With DFT-r2SCAN, we obtain for Mg2MnGa3 (space group Cmcm, orthorhombic) a unit cell volume of 406.8 Å³ and a number of formula units Z of 4.